Calculated properties

r2SCAN+rVV10 predicts that the (101) face of La2GeS (I41/amd) (terminated by LaS over LaGe) has an electron work function of 2.88 eV.

DFT (r2SCAN) gives the (11-22) face of zirconium nitride Zr2N (P-31m) an electron work function of 3.09 eV.

DFT (LDA) gives the (10-11) face of intermetallic Ni3Sn2 (R-3m) (d_slab = 8.8 Å) an electron work function of 4.61 eV.

DFT (r2SCAN) gives the (111) surface of Rh2As (Fm-3m) an electron work function of 4.69 eV.

DFT (r2SCAN) gives the (10-10) face of intermetallic Ho2In (P63/mmc) (terminated by a half layer of Ho over HoIn) an electron work function of 3.22 eV.

r2SCAN+rVV10 predicts that the (101) face of intermetallic BaSr3Ir (P21) (terminated by a half layer of Sr over Sr) has an electron work function of 2.58 eV.

DFT (PBEsol) gives the (001) surface of Ni2Cu (C2/c) (10.1 Å film) an electron work function of 5.20 eV.

DFT (r2SCAN) gives the (11-20) face of intermetallic La3Pd4 (R-3) (terminated by a half layer of Pd over La, Pd, La, Pd, La, 2 Pd, La and Pd) an electron work function of 3.29 eV.

DFT (r2SCAN) predicts that the (201) surface of Ta3Ga2 (P4/mbm) has an electron work function of 4.64 eV.

DFT (r2SCAN) gives the (010) surface of AgCu3F9 (P21/m) (ending in AgF2 (out of AgF3) over 3 F) an electron work function of 7.04 eV.

DFT (r2SCAN) predicts that the (310) surface of Pt2B (P42/mnm) has an electron work function of 5.33 eV.

DFT (r2SCAN) predicts that the (100) face of intermetallic Sc2Ru3In (Cmmm) (d_slab = 6.6 Å) has an electron work function of 4.36 eV.

DFT (r2SCAN) predicts that the (100) face of cubic perovskite BaNbO3 (Pm-3m) has an electron work function of 1.83 eV.

DFT (r2SCAN) predicts that the (11-2) face of tantalum nickel germanide Ta2NiGe (P21/m) (ISPIN = 1) has an electron work function of 4.54 eV.

DFT (r2SCAN) gives the (110) face of intermetallic MnFe (Pm-3m) an electron work function of 4.56 eV.

DFT (r2SCAN) predicts that the (101) face of intermetallic Sc5Ir4Ag (P4/mmm) (terminated by ScIr over ScIr and ScAg) has an electron work function of 3.71 eV.